1. CoAlGeO5 [P-1]: TASK calculated energy difference ΔE_g between the smallest direct and fundamental band gaps in TASK 0.10 eV
2. triclinic Li7O6Ta [P1]: TASK calculated energy difference ΔE_g between the smallest direct and fundamental band gaps in TASK 0.15 eV
3. KNaSmNbO5 [P4/nmm]: TASK (remark: 4f levels left out) calculated energy difference ΔE_g between the smallest direct and fundamental band gaps in TASK 0.00 eV